We ran DFT-r2SCAN on ordered Ta0.75Nb0.25VO5 (Pm, monoclinic) and found that its cohesive energy with spin-orbit coupling is 6.53 eV/atom.
We ran DFT-r2SCAN on HfNiIrAl (F-43m) and found that its cohesive energy with spin-orbit coupling is 6.00 eV/atom.
We ran DFT-r2SCAN on Rb4IrO4 (C2/m, monoclinic) and found that its cohesive energy with spin-orbit coupling is 3.65 eV/atom.
We ran r2SCAN+rVV10 on HfP2O6Cl2 (P-3m1, trigonal) and found that its cohesive energy with spin-orbit coupling is 5.55 eV/atom.
We ran DFT-r2SCAN on TaBO4 (I41/amd, tetragonal) and found that its cohesive energy with spin-orbit coupling is 7.10 eV/atom.
When LaTaN3 (P1, triclinic) is calculated with DFT-r2SCAN, the cohesive energy with spin-orbit coupling is 6.51 eV/atom.
We ran DFT-r2SCAN on Y2MgPtO6 (R3, rhombohedral) and found that its cohesive energy with spin-orbit coupling is 5.93 eV/atom.
We ran r2SCAN+rVV10 on ScTaS4 (C2/m, monoclinic) and found that its cohesive energy with spin-orbit coupling is 5.57 eV/atom.
We ran DFT-r2SCAN on MgCoPt2 (P4/mmm, tetragonal) and found that its cohesive energy with spin-orbit coupling is 4.61 eV/atom.
We ran r2SCAN+rVV10 on C14H14B2N2O12Pt (P-1, triclinic) and found that its cohesive energy with spin-orbit coupling is 5.18 eV/atom.
We ran DFT-r2SCAN on K3NaIrO6 (R-3c, rhombohedral) and found that its cohesive energy with spin-orbit coupling is 3.76 eV/atom.
We ran DFT-r2SCAN on NaOs2F11 (I4/mcm, tetragonal) and found that its cohesive energy with spin-orbit coupling is 4.03 eV/atom.
When KLiWS4 (P21/m) is calculated with r2SCAN+rVV10, the cohesive energy with spin-orbit coupling is 4.27 eV/atom.